Compound, Symmetry, Case, Theory, Result
tetragonal CuAlAs₄, #76, "gap: HSE06, wavelength: 589, thickness: 500", "r2SCAN with independent particles and HSE06's gap, at long wavelengths", static refractive index in the independent-particle approximation 3.41; Δn(ω→0) in the IPA 0.055
cubic YZrRu₄, #216, -, r2SCAN meta-GGA, mean Y Bader volume 13.7 Å³; mean Zr Bader volume 14.4 Å³; mean Ru Bader volume 18.4 Å³